First-principles data

Calculations on Cd4ZnTe5 (Imm2) with CHGNet 0.3.0+D3(BJ) (machine-learned potential) yield a conventional cell volume of 664.6 Å³ and a number of formula units Z of 2. With HSE06+D3(BJ), we obtain for In5N4 (R-3m) a conventional cell volume (hexagonal axes, Z = 3) of 365.2 Å³. With r2SCAN meta-GGA, we obtain for Li2O (Fm-3m) a conventional cell volume of 98.86 Å³ and a number of atoms in the cell of 12. Calculations on FrKBrCl (P2/m) with PET-MAD-S 1.6 (machine-learned potential) yield a conventional cell volume of 327.9 Å³ and a number of formula units Z of 2. With MS-B86bl, we obtain for MgAg5P (P4/mmm) a conventional cell volume (7 atoms) of 125.3 Å³ and a volume per atom of 17.90 Å³. Calculations on Co2Pt3Si10 (I4/mmm) with MACE-MPA-0 (machine-learned potential) yield a conventional cell volume of 448.9 Å³ and a number of atoms in the cell of 30. Calculations on AgCu2Al (P-6m2) with DFT (PBEsol) yield a conventional cell volume (4 atoms) of 62.97 Å³. With r2SCAN+U, we obtain for NiAcF6 (C2/m) a conventional cell volume of 201.4 Å³, a number of formula units Z of 2 and a volume per atom of 12.59 Å³. Calculations on PbPdPt2O6 (Cmmm) with DFT (PBEsol) yield a conventional cell volume of 247.0 Å³, a number of atoms in the cell of 20 and a volume per atom of 12.35 Å³. With r2SCAN+SOC, we obtain for KAgPdBr4 (Pmmm) a conventional cell volume (7 atoms) of 209.3 Å³. With HSE06 hybrid DFT, we obtain for AgLuTe2 (P-3m1) a conventional cell volume of 113.2 Å³, a number of formula units Z of 1 and a volume per atom of 28.31 Å³. Calculations on D024 HfPd3 (P63/mmc) with PET-OMATPES (a learned potential that was trained on r2SCAN), at its own relaxed structure and not DFT's yield a conventional cell volume (Z = 4) of 252.2 Å³. Calculations on Pt2Ag2AlAs (P4mm) with PET-OMat-S (machine-learned potential) yield a conventional cell volume of 106.5 Å³ and a number of atoms in the cell of 6. With r2SCAN meta-GGA, we obtain for RbAuF6 (R-3m) a conventional cell volume (hexagonal axes, 24 atoms) of 395.0 Å³ and a volume per atom of 16.46 Å³. With DFT-LDA, we obtain for YGe2 (I4/mmm) a conventional cell volume (6 atoms) of 129.8 Å³. Calculations on Y2Mo2O7 (Fd-3m) with r2SCAN meta-GGA yield a conventional cell volume of 1082 Å³, a number of formula units Z of 8 and a volume per atom of 12.30 Å³. Calculations on chromium nitride (I4/mmm) with r2SCAN meta-GGA yield a conventional cell volume of 35.80 Å³ and a number of atoms in the cell of 4. With r2SCAN meta-GGA, we obtain for NaTl3(SeO3)2 (P-3m1) a conventional cell volume (12 atoms) of 225.4 Å³. Calculations on molybdenum (I4/mmm) with DFT-LDA yield a conventional cell volume (2 atoms) of 30.76 Å³. Calculations on BaYCu2Ga2 (P-3m1) with AM05 yield a conventional cell volume of 132.9 Å³ and a number of atoms in the cell of 6. Calculations on InGaAl2O6 (R3) with DFT-LDA yield a conventional cell volume (hexagonal axes) of 287.9 Å³ and a number of formula units Z of 3. With PET-OMat-S (machine-learned potential), we obtain for In2Al3Sb5 (R3m) a conventional cell volume (hexagonal axes) of 979.4 Å³ and a number of formula units Z of 3. Calculations on Co4AgAl5 (P4/mmm) with r2SCAN meta-GGA yield a conventional cell volume (10 atoms) of 122.4 Å³ and a volume per atom of 12.24 Å³. With PET-OMAD-S+D3(BJ) (machine-learned potential), we obtain for Cs4BaSrCd2As4 (I-42m) a conventional cell volume of 792.4 Å³, a number of atoms in the cell of 24 and a volume per atom of 33.02 Å³. With PET-OMat-S (machine-learned potential), we obtain for HfTiSiGe (Pm) a conventional cell volume of 133.9 Å³, a number of formula units Z of 2 and a volume per atom of 16.74 Å³. With DFT-LDA, we obtain for zinc-blende SiGe (F-43m) a conventional cell volume of 164.7 Å³, a number of atoms in the cell of 8 and a volume per atom of 20.59 Å³. Calculations on ordered Zn0.25Cd0.75S (P6_3mc) with r2SCAN+D3(BJ)-ATM yield a conventional cell volume (16 atoms) of 376.7 Å³. Calculations on niobium(III) oxide (C2/c) with r2SCAN meta-GGA yield a conventional cell volume (Z = 4) of 225.9 Å³. With r2SCAN meta-GGA, we obtain for SrSi8As3 (C2/m) a conventional cell volume of 1094 Å³, a number of formula units Z of 4 and a volume per atom of 22.79 Å³. With PBE+D3, we obtain for AlGaO3 (R3c) a conventional cell volume (hexagonal axes, 30 atoms) of 279.6 Å³. With DFT (PBEsol), we obtain for Mg2FeGa3 (P6_3/mmc) a conventional cell volume of 189.4 Å³ and a number of formula units Z of 2. Calculations on KCuTe (P6_3/mmc) with HSE06 hybrid DFT yield a conventional cell volume of 175.7 Å³ and a number of atoms in the cell of 6.